Crystal  Space group  Theory  Remark  Result
Y4Ir2In5  P2/m  r²SCAN  -  Fermi-level density of states 0.60 per eV per atom
W57Nb12Si31 metallic glass (at.%)  -  r²SCAN  a learned potential made the glass  harmonic lattice specific heat CV at 500 K 0.193 J g⁻¹ K⁻¹; harmonic lattice specific heat CV at 600 K 0.195 J g⁻¹ K⁻¹
Ca4Ta2O9  P21/c  r²SCAN  -  r2SCAN band gap without spin-orbit coupling 4.52 eV
LiSn2As3  Cc  r²SCAN+rVV10  -  mean Bader basin volume V_Bader of Li 3.6 Å^3; mean Bader basin volume V_Bader of Sn 25.2 Å^3; mean Bader basin volume V_Bader of As 34.8 Å^3
PrPt2  Fd-3m  r²SCAN  -  bulk modulus 165 GPa
Sr3IrZn  Pmmn  r²SCAN  -  closest Ir–Zn contact distance 2.46 Å; closest Sr–Ir contact distance 3.11 Å
TmYO2(OH)2  Pm  r²SCAN  4f levels left out  energy above hull (E_hull) 2 meV per atom; mass per unit volume 6.28 g cm⁻³
SrY4Se5  C2/m  r²SCAN+rVV10  -  cell volume per atom 24.7 Å³ per atom